Simulation summary

HSE06 + spin-orbit coupling predicts that the interface of Al₀.₃₇₅In₀.₆₂₅P with AlAs grown on GaAs(001) has an electron barrier from the first layer into the second of -0.120 eV, a hole barrier from the first layer into the second of -0.094 eV, a computed first layer's gap of 2.185 eV and a computed second layer's gap of 1.971 eV.
r2SCAN+rVV10 gives CsCl-type SmRh(110) on a monoclinic As₂S₃(010) substrate a shortest distance across of 2.29 Å and an interface dipole of -1.40 eV.
r2SCAN+U predicts that ZnInTiF₆ (zinc indium titanium fluoride) in C2/c has a mean Bader basin volume (Zn) of 8.8 Å³, a mean Bader basin volume (In) of 30.8 Å³, a mean Bader basin volume (Ti) of 8.3 Å³ and a mean Bader basin volume (F) of 16.1 Å³.
PBEsol predicts that Sc₅HfMn₄ intermetallic in P4/mmm (remark: without LO-TO splitting) has a top optical phonon of 237 cm⁻¹.
r2SCAN + spin-orbit coupling predicts that CaAgVO₄ (calcium silver vanadium oxide) in P2₁/m has a valence spin splitting of 0.00 meV, a valence spin splitting coefficient α of 0.00 eV Å, a conduction spin splitting of 0.00 meV and a conduction spin splitting coefficient α of 0.00 eV Å.
r2SCAN predicts that La₂Cu₂Ga intermetallic in Cmmm has a width of hyperbolic range of 0.00 eV and a mean interband ε2 from 800 to 2500 nm of 43.
r2SCAN gives Zr₃O (zirconium oxide) in R32 a bulk modulus of 141 GPa.
r2SCAN gives PbCuScSe₃ (lead copper scandium selenide) in Cmcm an electrons per atom (filled shells, Se 4p) of 4.8 and a band centre from the valence band top (filled shells, Se 4p) of -3.02 eV.
r2SCAN gives CaZr₆C₂ (calcium zirconium carbide) in P3̄m1 a density of 5.47 g/cm³, an energy above competing phases of 90 meV/atom, a cohesive energy of 6.12 eV/atom and a states at Fermi level of 0.59 per eV per atom.
AM05 predicts that C15 HfV₂ has an energy of formation of 0.04 eV per atom.
HSE06 gives KLaTi2O6 in Imm2 (on the lattice of KLaSn2O6) a computed band gap of 4.02 eV.
r2SCAN+rVV10 gives C₆H₉O₉P₃ in P1̄ a hole mass (at 11° from a) of 2.9 m_e and a hole mass (along [111]) of 14 m_e.
PBEsol predicts that AgInGeTe₃S in P1 (remark: doubtful) has a mean electron mass of 0.49 electron masses.
r2SCAN+U gives LaBi₃Fe₄O₁₂ (lanthanum bismuth iron oxide) in Pm a switching barrier upper bound of 70.7 meV/atom, a polar well depth upper bound of 70.7 meV/atom, an ideal switching field upper bound of 424 MV/cm and a non-polar reference's energy above the crystal of 70.7 meV/atom.
HSE06+D3 gives ZnSi₂Te in I4̄2d a net moment of 0.00 μB per atom.
r2SCAN predicts that Zn₃In₂O₆ (zinc indium oxide) in P1 has a bulk over shear modulus of 3.23, a longitudinal sound speed of 5.77 km/s, a transverse sound speed of 2.70 km/s, a mean sound speed of 3.04 km/s, a Debye temperature of 389 K and a minimum lattice thermal conductivity of 1.1 W/(m K).
GFN1-xTB (tight binding) predicts that monocalcium gallate in Fd3̄m has a lowest optical phonon at the zone centre (negative if imaginary) of 80.84 cm⁻¹.
MS-B86bl predicts that GeSi3C3 in R3m (at 10 GPa) has a density of states within about 0.4 eV of the Fermi level of 0.188 states/eV per atom.
r2SCAN+U shifted to the HSE06 gap gives Rb3Mn2PaO8 in C2 a computed onset above band gap of 0.12 eV, an onset of direct absorption at 10 per μm of 2.50 eV, a direct absorption at 589 nm of 0.00 per μm and an efficiency of an ideal solar cell 0.5 μm thick by direct absorption of 13.8 %.
r2SCAN+rVV10 predicts that Rb₂Cd₂Po₂S in C2/m has a mean Bader charge (Rb) of 0.79 e, a mean Bader charge (Cd) of 0.59 e, a mean Bader charge (Po) of -0.79 e and a mean Bader charge (S) of -1.19 e.
r2SCAN+rVV10 gives NaLi₂PuBr₆ (sodium lithium plutonium bromide) in R3 an energy above hull of 28 meV/atom, a cohesive energy of 3.50 eV/atom, a density of 4.58 g/cm³ and a formation energy with spin-orbit coupling of -1.787 eV/atom.
r2SCAN gives TaNb₂Rh intermetallic in P4₂/mmc an absorption of a small sphere in water (400 to 700 nm) of 9.3 μm²/μm³ and an absorption of a small sphere in water (700 to 1350 nm) of 2.7 μm²/μm³.
r2SCAN gives an indium-for-gallium substitution (In_Ga) (8-fold site) in Co₅Ga₃ intermetallic in Cmmm (1 of 12 replaced) a lattice constant a of 5.720 Å, a lattice constant b of 8.138 Å, a lattice constant c of 4.054 Å, a mean distance from the doped site to its 8 nearest neighbours of 2.571 Å and a change in volume per atom of 1.890 %.
r2SCAN predicts that YHgIn₂ intermetallic in P4/mmm has a field gradient Vzz (Y) of 0.31 ×10²¹ V/m², a field gradient's asymmetry (Y) of 0.00, a field gradient Vzz (In) of 13.5 ×10²¹ V/m², a field gradient's asymmetry (In) of 0.24, a quadrupole coupling size (In) of 251 MHz and a highest NQR line (In) of 41.7 MHz.
r2SCAN+rVV10 predicts that Sb₂Se in P3̄m1 has a mean Bader charge (Sb) of 0.34 e and a mean Bader charge (Se) of -0.68 e.
r2SCAN+rVV10 gives KPdPaSe3 in Cmcm an electron mass (along a) of 4.3 m_e.
r2SCAN+rVV10 predicts that Cd4ZnTe5 in R3m has a bulk modulus of 44 GPa.
r2SCAN+rVV10 predicts that tetragonal CsPb2Br5 in I4/mcm has a nearest neighbours (Pb–Br) of 2.93 Å and a nearest neighbours (Cs–Br) of 3.67 Å.
r2SCAN predicts that CuAu₄Zn₂Ge (copper gold zinc germanide) in R3̄m has a plasma frequency of 7.18 eV, a rms Fermi velocity of 10.9 ×10⁵ m/s, a resistivity times mean free path of 10.9 ×10⁻¹⁶ Ω m², a lowest plasma frequency of 7.04 eV, a highest plasma frequency of 7.26 eV and a resistivity times mean free path along best axis of 10.8 ×10⁻¹⁶ Ω m².
r2SCAN predicts that La2Ru2Zn3 in C2/m has an elastic constant (C11) of 144 GPa, an elastic constant (C12) of 55.7 GPa, an elastic constant (C13) of 61.6 GPa, an elastic constant (C22) of 122 GPa, an elastic constant (C23) of 95.5 GPa and an elastic constant (C33) of 103 GPa.
r2SCAN gives Hf₃Zr₃CoAs₂ (hafnium zirconium cobalt arsenide) in P6̄2m a mean Bader charge (Hf) of 0.90 e, a mean Bader charge (Zr) of 1.07 e, a mean Bader charge (Co) of -2.20 e and a mean Bader charge (As) of -1.86 e.
HSE06+BSE gives Si4S7O in P1 a binding energy of the lowest direct exciton of 0.576 eV and a refractive index at 589 nm with excitons of 2.431.